DFT results

When p-type carriers in CrMg₂SrN₄ (Pmn2₁) is calculated with r2SCAN+SOC, the Seebeck coefficient at 300 K (doping 1e+18 per cm³) is 611 μV/K, the Seebeck coefficient at 300 K (doping 1e+19 per cm³) is 414 μV/K, the Seebeck coefficient at 300 K (doping 1e+20 per cm³) is 228 μV/K and the Seebeck coefficient at 300 K (doping 1e+21 per cm³) is 115 μV/K. We ran PBEsol on SnCu₂BeTe₄ (I-4) and found that its shear modulus (Hill average) is 25.59 GPa, its Young's modulus (Hill average) is 66.63 GPa, its elastic constant C11 is 78.87 GPa, its elastic constant C12 is 45.38 GPa, its elastic constant C13 is 44.42 GPa and its elastic constant C33 is 77.63 GPa. We ran SCAN on Mg3Y4Ag (P4/mmm) and found that its density of states within about 0.2 eV of the Fermi level is 0.931 states/eV per atom. When LiTiB (Cmcm) is calculated with PET-OMAD-S (machine-learned potential), the lowest optical phonon at the zone centre (negative if imaginary) is 221.1 cm⁻¹.